Computed values

With r2SCAN with hybrid band edges, we obtain for a-Ca0.6Si0.4O1.4 in contact with 4H-SiC (remark: a learned potential made the glass) a valence-band offset ΔEv (barrier for holes from 4H-SiC into Ca0.6Si0.4O1.4) of 2.768 eV.

Calculations on CuGePS in Pca21 with DFT-HSE06 yield a computed band gap Eg of 1.28 eV.

Calculations on FeB-type titanium monosilicide (-1% isotropic strain within the (001) plane) with optB86b-vdW yield an atomic volume of 14.5 Å³ per atom.

With r2SCAN+rVV10 with HSE06 band edges, we obtain for R-3m RbLuSe2(10-14) on P21/c La2SiO5(100) a valence band offset (RbLuSe2 relative to La2SiO5) of 2.08 eV and a conduction band offset (RbLuSe2 relative to La2SiO5) of -1.50 eV.

With Stillinger-Weber (force field), we obtain for Cd5S3Te2 in I-4m2 (-0.75% uniaxial strain along [001]) a strain energy per atom of 0.299 meV per atom and a σ_uniaxial (tensile > 0) of -0.451 GPa.

Calculations on NbV4Fe5 in P4/mmm with DFT-r2SCAN yield a CIE L* of 75, an a* coordinate in CIELAB color space of 3, a b* of -3 and a C* value in CIELAB color space of 4.

Calculations on K3PuF6 in P2_1/c with DFT-r2SCAN yield a minimum Pu–F interatomic distance of 2.27 Å and a minimum K–F interatomic distance of 2.57 Å.

With r2SCAN with spin–orbit coupling, we obtain for holes in Ag2CdSiTe2Se2 in Fmm2 (remark: The undoped crystal's own electrons and holes change the coefficient by 10 μV/K or more up to 10¹⁸ per cm³ at 600 K and up to 10¹⁹ at 900 K, and the second set's often at heavier doping and lower temperature too. Those values, of which some even have their sign reversed, hang on the gap, and on giving electrons and holes the same relaxation time. r2SCAN usually makes a gap too narrow. HSE06 gives these bands a gap of 0.91 eV) a Seebeck coefficient α for a doping density of 1e+18/cm³ at 900 K of -100 uV/K, a Seebeck coefficient α for a doping density of 1e+19/cm³ at 900 K of 332 uV/K, a Seebeck coefficient α for a doping density of 1e+20/cm³ at 900 K of 300 uV/K and a Seebeck coefficient α for a doping density of 1e+21/cm³ at 900 K of 118 uV/K.

Calculations on CuS3I in P1 with r2SCAN+rVV10 yield a hole density-of-states effective mass of 3.6 m_e, a valence band effective density of states Nv at room temperature of 1.7e+20 per cm³ and a VB1–VB2 splitting of 0.18 eV.

Calculations on Ba3Fe2TeO9 in P63mc with r2SCAN+U yield a ΔHf of -2.33 eV atom⁻¹.

With DFT-r2SCAN, we obtain for V6MnFe in Pm-3 an ε″ (interband, 0.5 eV) of 115, an ε″ (interband, 0.75 eV) of 68, an ε″ (interband, 1 eV) of 55, an ε″ (interband, 1.25 eV) of 57, an ε″ (interband, 1.5 eV) of 53 and an ε″ (interband, 2 eV) of 34.

With HSE06 with spin–orbit coupling, we obtain for Sr8P5F in I-4 a Seebeck coefficient along a at zero doping and T = 900 K of -116 uV/K and an intrinsic Scc(900 K) of -744 uV/K.

Calculations on conduction electrons in BiInS2 in R-3m with HSE06 with spin–orbit coupling yield a maximum S²σ/τ at 600 K of 0.29 ×10¹⁰ W/(m K² s) and a maximum S²σ/τ at 900 K of 0.72 ×10¹⁰ W/(m K² s).

Calculations on TaNiRuZn in I-4m2 with DFT-r2SCAN yield a per-atom electron population of the occupied Ta(5d) states of 4.1, a barycentre of the filled part of the Ta 5d band referenced to the Fermi energy of -3.08 eV, a per-atom electron population of the occupied Ni(3d) states of 8.8, a barycentre of the filled part of the Ni 3d band referenced to the Fermi energy of -2.35 eV, a per-atom electron population of the occupied Ru(4d) states of 7.6 and a barycentre of the filled part of the Ru 4d band referenced to the Fermi energy of -2.68 eV.

Calculations on bcc argon in Im-3m (pressurized to 2 GPa) with HISS yield a computed Eg^dir of 11.50 eV. In experiments on Ar (fcc, Fm-3m) at ambient pressure, the band gap is 14.15 eV.

With DFT-r2SCAN, we obtain for MgBeSe2 in I-42d (at 600 kelvin) a 50% quantile of the κL-weighted phonon frequency distribution of 60 1/cm and a 90% quantile of the κL-weighted phonon frequency distribution of 136 1/cm.

Calculations on magnesium oxide in Ibam with DFT-r2SCAN yield a band-gap shift per unit pressure of 31.8 meV/GPa, a computed slope of Eg versus the natural logarithm of volume of -3.98 eV, a computed change in the smallest direct energy gap per unit volumetric strain of -3.98 eV and a bulk modulus under hydrostatic loading of 125 GPa. In experiments on MgO (phase not stated), the bulk modulus is 160 GPa (single crystal, adiabatic, Birch-Murnaghan fit, shock-wave Hugoniot).

Calculations on the (100) facet of Fe4Co3 in I4/mmm (7.0 Å thick film) with DFT-r2SCAN yield a specific surface energy of 2.97 J/m2.

With DFT-r2SCAN, we obtain for potassium hexafluororuthenate(V) in R-3m an E_hull of 0.0 meV per atom, an atomisation energy per atom of 3.93 eV atom⁻¹ and a mass density of 3.54 g/cm³.

Calculations on GeTe3 in Pmm2 with DFT-HSE06 yield a computed band gap Eg of 0.00 eV.

Calculations on PbGe4S2Se3 in R3m with TASK yield a computed band gap Eg of 0.54 eV.

With DFT-r2SCAN, we obtain for CsRb2GaO3 in C2/m an average Bader volume of Cs of 32.9 Å³, an average Bader volume of Rb of 25.5 Å³, an average Bader volume of Ga of 9.8 Å³ and an average Bader volume of O of 18.1 Å³.

With DFT-r2SCAN, we obtain for DyMgPd in P-62m an average Bader volume of Dy of 18.9 Å³, an average Bader volume of Mg of 7.9 Å³ and an average Bader volume of Pd of 37.4 Å³.

With DFT-r2SCAN, we obtain for ZrCuAl in Imma ([010] axis strained uniaxially by -3%) a lattice parameter a of 5.150 Å, a b-axis length of 5.087 Å, a unit-cell parameter c of 7.278 Å, a mass density of 6.332 g/cm³, an average nearest-neighbor distance ⟨dNN⟩ of 2.700 Å and a minimum distance from Cu to its nearest neighbors of 2.566 Å.

With r2SCAN+rVV10, we obtain for Ia-3 Sc2O3(100) on P2/c InNbO4(010) a work of separation (WoS) of 1.42 J/m2, a closest atomic contact across the interface of 2.07 Å and an interface dipole barrier of 0.07 eV.

Calculations on CuRhS2 in R3m with r2SCAN shifted to the HSE06 gap yield a refractive index perpendicular to the c axis at 589 nm of 5.33 and a refractive index along the c axis at 589 nm of 4.89.

Calculations on CuAgBi2O4 in P1 with MACE-MPA-0 (machine-learned potential) yield an atomic volume of 19.8 Å³ per atom.

Calculations on La3ZnGa2 in P4/mmm with DFT-r2SCAN yield a magnitude of the Ga quadrupole coupling constant of 12.6 MHz and a highest ν_NQR(Ga) of 6.32 MHz.

Calculations on a F monovacancy (V_F) in CaSnF6 in R-3 with DD-RSH-CAM yield a transition level ε(+/0) measured from the VBM of 9.23 eV, a transition level ε(+/0) measured down from the CBM of 4.00 eV, a transition level ε(0/-) measured from the VBM of 9.96 eV and a transition level ε(0/-) measured down from the CBM of 3.27 eV.

With DFT-r2SCAN, we obtain for Y2ScAl2 in Immm a CIE L* of 76, an a* coordinate in CIELAB color space of 4, a b* of 9 and a C* value in CIELAB color space of 10.

With r2SCAN+rVV10, we obtain for RbHg2UCl6 in P-3m1 a ΔHf of -1.60 eV atom⁻¹.

Calculations on spinel titanium disulfide (-2.25% isotropic strain within the (110) plane) with DFT-PBEsol (remark: doubtful) yield a lowest q = 0 optical phonon frequency ν_opt (minus sign if imaginary) of 89.26 1/cm.